Simulation summary

Calculations on ordered Cd₀.₈Zn₀.₂Se (space group I-4m2) with Stillinger-Weber (force field) yield a unit-cell volume of 532.4 Å³, a number of atoms in the cell of 20 and a volume per atom of 26.62 Å³.
With PET-OMat-S (machine-learned potential), we obtain for In₂AlP₂As (space group I-4m2) a unit cell volume of 303.8 Å³ and a number of formula units Z of 2.
With SevenNet-l3i5 (machine-learned potential), we obtain for cubic perovskite sodium tantalate a unit cell volume (5 atoms) of 63.19 Å³.
Calculations on Cs2RbTaS2Se2 (space group Cmm2) with r2SCAN yield a cell volume (32 atoms) of 1216 Å³.
Calculations on lanthanum hexaboride (LaB₆) (space group Pm-3m) with HSE06 yield a cell volume of 70.96 Å³ and a number of formula units Z of 1.
Calculations on rubidium lutetium sulfide (RbLuS₂) (space group R-3m) with PET-MAD-S 1.6 (machine-learned potential) yield a unit cell volume (hexagonal axes, Z = 3) of 311.7 Å³.
With PBE0, we obtain for rubidium hexafluoroarsenate (RbAsF₆) (space group Fm-3m) a cell volume of 761.9 Å³, a number of formula units Z of 4 and a volume per atom of 23.81 Å³.
Calculations on VWCN (space group Pmn2₁) with PET-MAD-S 1.6 (machine-learned potential) yield a unit cell volume of 76.60 Å³ and a number of atoms in the cell of 8.
Calculations on BiGaO2S (space group P4mm) with PBEsol yield a unit-cell volume of 79.98 Å³ and a number of formula units Z of 1.
Calculations on Sr₅Ge₂Sb₂ (space group Cmce) with r2SCAN+rVV10 yield a cell volume of 1218 Å³ and a number of atoms in the cell of 36.
With EAM (force field), we obtain for intermetallic PtCuAl (space group P3m1) (remark: doubtful: it relaxed to a cell whose proportions differ from the given one's by over 8%) a conventional cell volume (Z = 1) of 41.97 Å³.
Calculations on intermetallic V₆IrAl (space group Pm-3) with HSE12 yield a unit cell volume of 105.5 Å³ and a number of atoms in the cell of 8.
Calculations on cadmium yttrium nitride (CdY₃N) (space group Pm-3m) with TM yield a unit cell volume (Z = 1) of 110.9 Å³ and a volume per atom of 22.18 Å³.
With PET-MAD-S 1.6+D3(BJ) (machine-learned potential), we obtain for Cd4MgSe2Te3 (space group R3m) a volume of the conventional unit cell (hexagonal axes) of 949.8 Å³ and a number of formula units Z of 3.
With HSE06, we obtain for lanthanum cobalt germanide (LaCoGe) (space group P4/nmm) (remark: doubtful) a unit-cell volume of 132.4 Å³ and a number of formula units Z of 2.
With LDA, we obtain for gold aluminum selenide (AuAlSe₂) (space group P6₃/mmc) a cell volume V of 174.9 Å³, a number of formula units Z of 2 and a volume per atom of 21.86 Å³.